Computed values

When RbHTe (P-3m1) is calculated with r²SCAN, the heat of formation is -0.6 eV/atom.

When Ca₂Pt (Pnma) is calculated with r²SCAN, the heat of formation is -0.8 eV/atom.

We ran r²SCAN on CaNiO₃ (R-3c) and found that its volume per atom is 10 A^3/atom.

When Pd (Fm-3m) is calculated with BLYP, the elastic-constant Debye temperature TD is 212.5 K. In experiments on it, the Debye temperature is 274 K (low-temperature value).

We ran r2SCAN+rVV10 on Pb3AlF9 (R-3) and found that its heat of formation is -3.0 eV/atom.

When CsTlF₃ (Fm-3m) is calculated with r2SCAN+rVV10, the ρ is 6.12 g cm⁻³ and the energy of cohesion is 3.63 eV/atom.

When MnCr2Se3S (Cm) is calculated with r²SCAN, the computed energy band gap is 0.8 eV.

We ran PBEsol on Au2CuIn (P3m1) and found that its bulk elastic modulus is 122 GPa.